First-principles data

formula; symmetry; case; method; remark; result
Pd8InTe2; P4mm; -; r2SCAN meta-GGA; -; "mass per unit volume 10.69 g/cm^3; E_compound − E_competing phases 43 meV atom⁻¹; E_coh 3.95 eV/atom; density of states at the Fermi energy 0.68 per eV per atom"
Rh (111)/monolayer PdSe2 junction; -; -; r2SCAN+rVV10 with HSE06 band edges; "the sheet didn't stay whole; this method failed a lab check: a barrier's change between two contacts, against spectra"; "n-SBH 1.02 eV; p-SBH 1.23 eV"
ScZn2Ga; P4/mmm; -; r2SCAN meta-GGA; -; "G 49.5 GPa; elastic modulus (E) 125 GPa; Poisson's ratio (μ) 0.26; mass per unit volume 6.20 g/cm^3; bulk modulus B 87.1 GPa; A^U 1.1"
Mn3Co (011) surface; Immm; top layer Mn, then Co; r2SCAN meta-GGA; -; work function 3.77 eV
CsBeUN3; P2_1/m; -; r2SCAN shifted to the HSE06 gap; -; "direct optical absorption onset E_onset at 1 μm⁻¹ 2.91 eV; calculated optical absorption onset relative to E_g 0.32 eV; direct optical absorption onset E_onset at 10 μm⁻¹ 3.28 eV; absorption coefficient at 589 nm from direct transitions 0.00 per μm; maximum theoretical PV efficiency for a 0.5-micrometer-thick absorber (direct absorption only) 5.5 %"
Ba7CaW16O48; C2/m; -; r2SCAN+U; -; "G 33 GPa; elastic modulus (E) 88 GPa"
MnTaS4; P2/m; -; r2SCAN+rVV10; -; "stiffness matrix element C11 127 GPa; stiffness matrix element C12 22.9 GPa; stiffness matrix element C13 13.9 GPa; stiffness matrix element C22 128 GPa; stiffness matrix element C23 11.5 GPa; stiffness matrix element C33 39.3 GPa"
C11H11F3N2O4S; P-1; -; r2SCAN+rVV10; -; "average Bader charge of C 0.34 e; average Bader charge of H 0.17 e; average Bader charge of O -1.34 e; average Bader charge of N -0.84 e; average Bader charge of S 3.49 e; average Bader charge of F -0.67 e"